Calculated properties

CoAs2O6 (P-31m, trigonal) by PET-OMat-S (machine-learned potential) (remark: not the ground state) => atomic volume 10.4 A^3/atom
Hf3Zr6N (Cmc2_1, orthorhombic) by DFT (r2SCAN) => N_5d(EF) of Hf in states/(eV·Hf atom) 0.60, N_4d(EF) of Zr in states/(eV·Zr atom) 0.67, N_2p(EF) of N in states/(eV·N atom) 0.045
Ga2TeS2 (Cc, monoclinic) by r²SCAN shifted to the HSE06 gap => computed absorption onset energy minus bandgap 0.11 eV, threshold energy for direct absorption of 10 per micrometer 2.67 eV, direct absorption coefficient at 589 nm 7.2 per μm, ideal PCE at 0.5 μm absorber thickness (direct transitions only) 28.2 %
CoNi5Pd12 (Cmmm) by r²SCAN with spin–orbit coupling => orbital contribution to the Co magnetic moment with spins oriented along the c axis 0.082 μ_B
PtPdSb4 (P4/mmm, tetragonal) by DFT (r2SCAN) => enthalpy of formation -0.24 eV per atom
La2Pd3PtAgGa3 (Cm, monoclinic), (001) plane strained biaxially by -3%, remaining dimensions unchanged by DFT (PBEsol) => mean distance to the closest neighbouring atom 2.611 Å, distance from platinum to the closest atom in its first coordination shell 2.471 Å, first-shell Pt bond distance (max.) 2.996 Å
La2SnO2S3 (Pnma, orthorhombic), at T = 300 K by DFT (r2SCAN) => phonon frequency below which 50% of the heat is carried for a grain size of 100 nm 72 cm-1, phonon frequency below which 90% of the heat is carried for a grain size of 100 nm 342 cm-1
C7H6Cl2O3S (P-1) by hybrid DFT (HSE06) => computed minimum direct band gap 3.68 eV, bandgap calculated with spin–orbit coupling (SOC) 3.60 eV
WPd2Cu (Fmmm) by MACE-MPA-0 (machine-learned potential) => shear modulus (VRH average) 86.59 GPa, polycrystalline Young's modulus (Hill) 228.3 GPa, single-crystal elastic constant C11 267.9 GPa, single-crystal elastic constant C12 190.5 GPa, single-crystal elastic constant C13 162.0 GPa, single-crystal elastic constant C33 324.2 GPa
Ca2MgIn9 (P4/mmm) by DFT (r2SCAN) => hyperbolic bandwidth 0.00 eV, interband ε2 averaged over 800–2500 nm 64
Ta2PdSe2S4 (C2/m) by r²SCAN+rVV10 => Drude plasma energy ħΩ_p 1.92 eV, root-mean-square Fermi velocity 4.11 ×10⁵ m/s, ρλ 62.1 ×10⁻¹⁶ Ω m², lowest Drude plasma frequency 0.34 eV, highest plasma frequency ωp in any direction 3.13 eV, best-axis ρλ 24.3 ×10⁻¹⁶ Ω m²
ZnIn2TeSe3 (P1, triclinic) by r²SCAN and r²SCAN+rVV10 => index of refraction (polarization at polar angle 87° from z, azimuth 135° from x) 2.690, index of refraction (polarization at polar angle 29° from z, azimuth 40° from x) 2.696, index of refraction (polarization at polar angle 61° from z, azimuth −134° from x) 2.770